Calculated properties

| Compound | Symmetry | Case | Functional | Remark | Result |
|---|---|---|---|---|---|
| Y8Zn | I4/mmm | - | r²SCAN | - | states at the Fermi level 1.10 per eV per atom |
| ZnBeSeTe | P3m1 | - | SCAN | - | mean electron mass 0.18 electron masses |
| N6Zn | C2 | - | PET-MAD-S 1.6 (machine-learned potential) | - | volume 14.4 Å³ per atom |
| CrF8Li5 | Cmmm | - | r²SCAN+U | - | energy of formation -3.12 eV per atom |
| AgC2FeO6 | R-3 | - | r²SCAN+U | - | electron mass (in the ab plane) 7.5 m_e |
| Bi2Nb3S6 | P6_3/mcm | - | r²SCAN | - | rms displacement along one axis at 298 K (Bi) 0.113 Å; rms displacement along one axis at 298 K (Nb) 0.070 Å; rms displacement along one axis at 298 K (S) 0.078 Å |
| Cu2WO5 | C2/m | - | r²SCAN | - | percent change of axes for 1 percent of volume (a) 0.27; percent change of axes for 1 percent of volume (b) 0.42; percent change of axes for 1 percent of volume (c) 0.62 |
| AsCo5Cr | P4/mmm | - | r²SCAN | - | log moment slope with log volume 1.81; hydrostatic bulk modulus 154 GPa |
| Cr3Hf2N6Zr | P-62m | - | MS-B86bl | doubtful: the average over energy may be far from the value at the Fermi level itself, and can even change the other way | density of states within about 0.4 eV of the Fermi level 0.635 states/eV per atom |
| Li2MoO6Te | P2_1/c | - | r²SCAN | - | mean electron mass 5.20 electron masses |
| NiTaZn | P-62m | - | r²SCAN | - | mean interband ε2 from 800 to 2500 nm 32 |
| MgCd2Te3 | Cc | Li on Cd's site, site 4a at 0.0 0.42 0.0 | r²SCAN+rVV10 with HSE06 band edges | - | transition level above valence band (0/-1) 0.10 eV; transition level below conduction band (0/-1) 2.05 eV |
| CeN4Rb2U | P2/m | - | r²SCAN | - | energy of formation -1.12 eV per atom |
| Ru2ScZr | Fm-3m | - | r²SCAN | - | volume 16.8 Å³ per atom |
| GeInMg4Pt2 | P-6m2 | - | r²SCAN | - | quadrupole coupling size (Ge) 50.6 MHz; highest NQR line (Ge) 8.44 MHz |
| Se3TaTeW | P3m1 | +3% biaxial strain in the (0001) plane, other dimensions held | rVV10 | - | lowest optical phonon at the zone centre (negative if imaginary) 15.68 cm⁻¹ |